{"compound": "non-crystalline Si0.12Se0.88", "method": "r2SCAN+rVV10", "remark": "a learned potential made the glass", "mass per unit volume [g/cm^3]": 3.896, "modulus of elasticity [GPa]": 11.571, "mean coordination number": 2.240, "average nearest-neighbor bond length [Å]": 2.331, "formation energy [eV/atom]": -0.082}
{"compound": "SbRh3", "space_group": "No. 221", "method": "DFT-r2SCAN", "crystal density [g/cm^3]": 11.81, "average nearest-neighbour interatomic distance [Å]": 2.776, "unit-cell parameter a [Å]": 3.926, "avg. NN distance at the Sb site (12 neighbors) [Å]": 2.776}